Within DFT-HSE06, a nearest-neighbor Zr<sub>Al</sub>–Ge<sub>Al</sub> pair in aluminum nitride is found to have a metastable transition level above valence band (+2/+1) of 3.91 eV, a metastable transition level below conduction band (+2/+1) of 1.69 eV, a metastable transition level above valence band (+1/0) of 3.88 eV and a metastable transition level below conduction band (+1/0) of 1.72 eV. Within DFT-r2SCAN, a nearest-neighbor V<sub>Hf</sub>–Zr<sub>Hf</sub> pair in monoclinic hafnium oxide (space group P2<sub>1</sub>/c) (remark: Zr_Hf–v_Hf(-4) may not be converged) is found to have a metastable transition level above valence band (-3/-4) of 1.04 eV. A nearest-neighbor Be<sub>Si</sub>–B<sub>C</sub> pair in 4H-silicon carbide (space group P6<sub>3</sub>mc) was studied in DFT-r2SCAN (remark: B_C–Be_Si(+2) can rearrange into a lower defect; B_C–Be_Si(+2) has rearranged away from the named sites; B_C–Be_Si can rearrange into a lower defect), where its metastable transition level above valence band (+2/+1) equals 0.52 eV. Within DFT-r2SCAN, a nearest-neighbor V<sub>Ge</sub>–As<sub>Ge</sub> pair in rutile germanium dioxide (remark: As_Ge–v_Ge can rearrange into a lower defect) is found to have a metastable transition level above valence band (-1/-2) of 0.62 eV. Within DFT-r2SCAN, Cl on O's site next to Ga on Zr's site in monoclinic ZrO2 (space group P21/c) is found to have a metastable transition level above valence band (+2/+1) of -0.03 eV, a metastable transition level above valence band (+1/0) of 0.00 eV, a metastable transition level above valence band (0/-1) of 4.23 eV and a metastable transition level above valence band (-1/-2) of 4.18 eV. S on N's site next to interstitial H in BN (space group F-43m) was studied in DFT-HSE06 (remark: S_N–H_i(+2) is lower with its parts further apart), where its metastable transition level above valence band (+2/+1) equals 2.67 eV and its metastable transition level below conduction band (+2/+1) equals 3.12 eV. Within DFT-HSE06, a nearest-neighbor Zn<sub>Sn</sub>–N<sub>O</sub> pair in tetragonal rutile tin dioxide is found to have a metastable transition level above valence band (+2/+1) of 2.56 eV, a metastable transition level below conduction band (+2/+1) of 0.28 eV, a metastable transition level above valence band (+1/0) of 1.85 eV, a metastable transition level below conduction band (+1/0) of 0.99 eV, a metastable transition level above valence band (0/-1) of 2.38 eV and a metastable transition level below conduction band (0/-1) of 0.46 eV. V<sub>Hf</sub> in hafnium silicate (space group I4<sub>1</sub>/amd) was studied in DFT-r2SCAN (remark: v_Hf(-4) may not be converged), where its metastable transition level above valence band (-3/-4) equals 1.31 eV. Within DFT-HSE06, a nearest-neighbor V<sub>Zr</sub>–V<sub>O</sub> pair in HZO (space group Pc) (ordered alloy structure) is found to have a metastable transition level above valence band (-1/-2) of 1.36 eV, a metastable transition level below conduction band (-1/-2) of 4.23 eV, a metastable transition level above valence band (-4/-5) of 5.57 eV and a metastable transition level below conduction band (-4/-5) of 0.02 eV. C on Si's site next to a vacancy of Si in beta-Si3N4 (space group P63/m) was studied in DFT-r2SCAN (remark: some electrons of C_Si–v_Si(-6) may be the host's own; C_Si–v_Si(-6) may not be converged; C_Si–v_Si can rearrange into a lower defect), where its metastable transition level above valence band (-5/-6) equals 4.25 eV. Within DFT-HSE06, a nearest-neighbor V<sub>In</sub>–Zn<sub>Ga</sub> pair in IGZO (space group P2/m) (ordered alloy structure) (remark: the host may rearrange around Zn_Ga–v_In(-1); Zn_Ga–v_In can rearrange into a lower defect) is found to have a metastable transition level above valence band (-1/-2) of 2.08 eV and a metastable transition level below conduction band (-1/-2) of 0.90 eV. Within DFT-r2SCAN, a nearest-neighbor Mg<sub>Ti</sub>–F<sub>O</sub> pair in anatase titanium dioxide (space group I4<sub>1</sub>/amd) (remark: the host may rearrange around F_O–Mg_Ti(+1)) is found to have a metastable transition level above valence band (+1/0) of 0.27 eV. A nearest-neighbor V<sub>O</sub>–Zr<sub>Si</sub> pair in α-quartz silica (space group P3<sub>2</sub>21) was studied in DFT-r2SCAN (remark: Zr_Si–v_O(+2) may not be converged), where its metastable transition level above valence band (+2/+1) equals 2.98 eV. Within DFT-HSE06, a nearest-neighbor V<sub>Se</sub>–Al<sub>Zn</sub> pair in zinc selenide (remark: the host may rearrange around Al_Zn–v_Se(0); the host may rearrange around Al_Zn–v_Se(-1)) is found to have a metastable transition level above valence band (0/-1) of 1.73 eV and a metastable transition level below conduction band (0/-1) of 0.69 eV. N on O's site next to interstitial H in cubic Sc2O3 (space group Ia-3) was studied in DFT-HSE06, where its metastable transition level above valence band (+4/+3) equals 0.94 eV, its metastable transition level below conduction band (+4/+3) equals 4.76 eV, its metastable transition level above valence band (+3/+2) equals 1.36 eV, its metastable transition level below conduction band (+3/+2) equals 4.34 eV, its metastable transition level above valence band (+2/+1) equals 1.73 eV and its metastable transition level below conduction band (+2/+1) equals 3.97 eV. Ge on Al's site next to a vacancy of O in alpha-Al2O3 (space group R-3c) was studied in DFT-r2SCAN (remark: Ge_Al–v_O can rearrange into a lower defect), where its metastable transition level above valence band (+3/+2) equals 1.48 eV and its metastable transition level above valence band (+2/+1) equals 1.45 eV. Within DFT-HSE06, Al on Mg's site next to N on O's site in MgO (space group Fm-3m) (remark: Al_Mg–N_O(+4) may not be converged) is found to have a metastable transition level above valence band (+4/+3) of 0.38 eV and a metastable transition level below conduction band (+4/+3) of 6.16 eV. A nearest-neighbor S<sub>O</sub>–Li<sub>Ga</sub> pair in beta-gallium oxide was studied in DFT-HSE06, where its metastable transition level above valence band (0/-1) equals 2.55 eV, its metastable transition level below conduction band (0/-1) equals 1.63 eV, its metastable transition level above valence band (-1/-2) equals 2.53 eV and its metastable transition level below conduction band (-1/-2) equals 1.66 eV. Within DFT-r2SCAN, a nearest-neighbor V<sub>P</sub>–O<sub>P</sub> pair in gallium phosphide (remark: the host may rearrange around O_P–v_P(+2); O_P–v_P can rearrange into a lower defect) is found to have a metastable transition level above valence band (+2/+1) of 0.38 eV. Within DFT-HSE06, a nearest-neighbor V<sub>In</sub>–Si<sub>In</sub> pair in bixbyite indium oxide is found to have a metastable transition level above valence band (0/-1) of 2.25 eV, a metastable transition level below conduction band (0/-1) of 0.35 eV, a metastable transition level above valence band (-1/-2) of 1.57 eV and a metastable transition level below conduction band (-1/-2) of 1.03 eV. A nearest-neighbor V<sub>Zn</sub>–Na<sub>Zn</sub> pair in zinc-blende ZnS (space group F-43m) was studied in DFT-r2SCAN (remark: Na_Zn–v_Zn can rearrange into a lower defect), where its metastable transition level above valence band (-1/-2) equals 1.19 eV and its metastable transition level above valence band (-2/-3) equals 1.39 eV. Within DFT-HSE06, a nearest-neighbor V<sub>As</sub>–C<sub>As</sub> pair in aluminum arsenide is found to have a metastable transition level above valence band (-1/-2) of 1.68 eV and a metastable transition level below conduction band (-1/-2) of 0.41 eV. Within DFT-r2SCAN, a nearest-neighbor H<sub>i</sub>–Y<sub>Zr</sub> pair in zircon (ZrSiO<sub>4</sub>) is found to have a metastable transition level above valence band (0/-1) of 5.25 eV and a metastable transition level above valence band (-1/-2) of 3.14 eV. B on Ga's site next to O on As's site in zinc-blende GaAs (space group F-43m) was studied in DFT-r2SCAN, where its metastable transition level above valence band (+1/0) equals 0.69 eV, its metastable transition level above valence band (0/-1) equals 0.23 eV and its metastable transition level above valence band (-1/-2) equals 0.92 eV.